DFT results

Na2In2Te3S (space group C2); r²SCAN+rVV10; distance to the next valence band 0.37 eV
TiO(IO3)2 (space group Cmc21); r²SCAN+rVV10; distance to the next valence band 0.00 eV
Tl₂InTaCl₈ (space group P2/m); r²SCAN+rVV10; distance to the next valence band 1.05 eV
CsNaTlAs (space group Imm2); r²SCAN+rVV10; distance to the next valence band 0.85 eV
C13SbN2H11Br2 (space group Cm); r²SCAN+rVV10; distance to the next valence band 0.66 eV
C₂₀H₁₃ClO₃ (space group P1̄); r²SCAN+rVV10; distance to the next valence band 0.00 eV
NH₄CuWSe₄ (space group P1); r²SCAN+rVV10; distance to the next valence band 0.23 eV